Crystal & Space group & Case & Functional & Remark & Result & experimental value \\
\hline
C15 Cu2Mg & - & (110) face, terminated by MgCu over Cu and, on the other side, terminated by Cu over MgCu & r2SCAN & - & avg. surface energy γ_s 1.43 J/m²; half the trace of the mean surface stress tensor (tensile positive) 0.8 N/m & - \\
Sc2SrO4 & Pnma & - & r2SCAN & - & phonon contribution to the Helmholtz free energy (T = 50 K) 62 meV/atom; phonon contribution to the Helmholtz free energy (T = 100 K) 61 meV/atom; phonon contribution to the Helmholtz free energy (T = 200 K) 53 meV/atom; phonon contribution to the Helmholtz free energy (T = 298 K) 38 meV/atom; phonon contribution to the Helmholtz free energy (T = 600 K) -47 meV/atom; phonon contribution to the Helmholtz free energy (T = 1000 K) -215 meV/atom & - \\
InLiNa2Br4 & Cmcm & - & r²SCAN+rVV10 & - & E above hull 40 meV/atom; E_coh per atom 3.04 eV per atom; crystallographic density D_x 3.68 g/cc & - \\
Sn2NpLi3Se6 & C2/m & - & r2SCAN & - & formation energy -1.10 eV per atom & - \\
Hf2Te & Pnma & - & r2SCAN & - & formation energy -0.49 eV per atom & - \\
In2CoGeO6 & R3 & - & r²SCAN+U and HSE06 & signs depend on the cell's orientation & piezo coefficient d11 -1.0 pC/N; piezo coefficient d14 2.4 pC/N; piezo coefficient d15 -3.7 pC/N; piezo coefficient d22 0.0 pC/N; piezo coefficient d31 0.0 pC/N; piezo coefficient d33 -8.6 pC/N & - \\
TaCa2Tl3S6 & C2/m & - & r²SCAN+rVV10 shifted to the HSE06 gap & - & n (E ∥ b, λ = 589 nm) 3.19; index of refraction at 7° to the a-axis for a wavelength of 589 nm 3.35; n(589 nm) nearly ⊥ ab 4.39 & - \\
CuRhMo2 & Pmmm & - & r2SCAN & - & electron-phonon coupling constant λ 0.639; electron mean free path at room temperature 6.369 nm & - \\
Ag2CdSiS2Se2 & C2 & +1.6% uniaxial strain along [010] & r2SCAN & - & directionally averaged hole effective mass (harmonic mean) 1.043 m₀; elastic strain energy 0.537 meV/atom; applied uniaxial stress (σ > 0 for tension) 0.479 GPa & - \\
AlCuNiTi & F-43m & under an applied pressure of 4 GPa & PET-OMAD-S (machine-learned potential) & - & lowest zone-center optical phonon frequency (negative if imaginary) 132.9 1/cm & - \\
LaGeO3Cl & C2/m & - & r2SCAN & - & Ge 4p PDOS per atom integrated over occupied states 0.9; centre of gravity of the occupied Ge 4p states with respect to the top of the valence band -3.67 eV; O 2p PDOS per atom integrated over occupied states 4.9; centre of gravity of the occupied O 2p states with respect to the top of the valence band -1.72 eV; Cl 3p PDOS per atom integrated over occupied states 5.4; centre of gravity of the occupied Cl 3p states with respect to the top of the valence band -1.90 eV & - \\
chalcopyrite InCuSe2 & I-42d & - & BEEF-vdW & - & lattice parameter a 5.925 Å; unit-cell parameter c 11.923 Å & a = 5.782, c = 11.62 Å (tetragonal) \\